monoclinic Pb8O5(PO4)2 (C2/m) | r2SCAN+rVV10 | in-plane effective electron mass m*e,∥ 0.40 mₑ | electron effective mass mn* (density of states) 0.37 mₑ | electron effective density of states (Nc) at 300 K 5.6e+18 cm⁻³ | spacing of the two lowest CBs 0.51 eV | effective mass (holes) 3.4 mₑ | effective mass of holes within the layers 2.3 mₑ
Ni2RhSe2 (P-1) | r2SCAN | formation energy -0.20 eV per atom
orthorhombic LaNi12B6 (Cmc21) | r2SCAN | reflectance at 450 nm 48 % | reflectance at 550 nm 53 % | reflectance at 633 nm 57 % | reflectance at 650 nm 57 %
L12 PdCu3 (Pm-3m), at 3 GPa | rSCAN | calculated bandgap 0.00 eV [expt.: PdCu3 (Fm-3m) at ambient pressure: band gap = 0 eV (a metal, no gap)]
orthorhombic LaAg4Ga2 (Cmmm) | r2SCAN | C11 133 GPa | C12 78.0 GPa | C13 42.7 GPa | C22 115 GPa | C23 77.8 GPa | C33 131 GPa
tetragonal CuMg8Zn6AlSe16 (I-42m), Li_Mg | the study of a defect (r2SCAN, against HSE06's band edges, with one trapped carrier's self-interaction removed) | defect formation energy at mid-gap under the most favorable growth conditions 0.13 eV
Cu2Be4SiO8 (P42/mcm) | r2SCAN+U, with HSE06's ε∞ | total (electronic + ionic) dielectric constant 6.8
monoclinic Sr2P2S6 (P21/c), Se_S, at (0.28, 0.69, 0.96) on a 4e lattice site | r2SCAN with HSE06 band edges (remark: further charges may be stable) | unpaired electron number in the q = +2 state 0.00 | unpaired electron number in the q = +1 state 1 | unpaired electron number in the q = 0 state 0.00
tetragonal Sc2VIr5B2 (P4/mbm), neutral v_V, V-rich | r2SCAN | formation energy of the unrelaxed defect 2.03 eV | Δμ_tot 2.6 μ_B
orthorhombic ScInAuAl (Pmmm) | PBEsol | lowest zone-center optical phonon frequency (negative if imaginary) 57.01 cm-1
trigonal TaW2 (P-3m1) | r2SCAN | interband ε2 at 3 eV 21 | interband ε2 at 5 eV 17
cubic ordered In0.25Al0.75Sb (P-43m) | r2SCAN | fixed-lattice el-ph contribution to dE_g/dT at 300 K -0.35 meV/K | explicit (electron-phonon) part of the zero-point shift of Eg -41 meV | fixed-lattice el-ph ΔEg(300 K) including ZPR -120 meV